We ran DFT (r2SCAN) on the Ca-Y-Al compound CaYAl₆ in Pmm2 and found that its bulk modulus B0 is 65 GPa.
We ran MACE-MPA-0 (machine-learned potential) on the Rh-Sn-Pb compound RhSnPb in Cmce (superlattice, 1/1 stacking) and found that its bulk modulus B0 is 85 GPa.
When La2ScPt3Si4 in P-4m2 is calculated with DFT (r2SCAN), the bulk modulus B0 is 130 GPa.
We ran PET-OMAD-S (machine-learned potential) on the Sc-Cu-Zn compound ScCu₂Zn in Pm-3m and found that its bulk modulus B0 is 104 GPa.
When MnGe2Te4 in R-3m is calculated with r2SCAN+rVV10, the bulk modulus B0 is 35 GPa.
We ran DFT (r2SCAN) on titanium iron cobalt silicide (Ti₃Fe₅Co₄Si₄) in Fm-3m and found that its bulk modulus B0 is 220 GPa.
When ordered Mg₀.₇₅Hg₀.₂₅O in P4/nmm is calculated with DFT (PBEsol), the bulk modulus B0 is 143 GPa.
We ran DFT (r2SCAN) on niobium cobalt boride (NbCo₂B₂) in Cmc2₁ and found that its bulk modulus B0 is 274 GPa.
When Pb₂H₆Zn in P2₁/c is calculated with rVV10, the bulk modulus B0 is 17 GPa.
We ran DFT (r2SCAN) on Ta₂BAs in P6₃/mmc and found that its bulk modulus B0 is 216 GPa.
When Ra₂SrPo₃ in P-3m1 is calculated with DFT (PBEsol), the bulk modulus B0 is 28 GPa.
When spinel-type potassium cadmium cyanide is calculated with rev-vdW-DF2, the bulk modulus B0 is 17 GPa.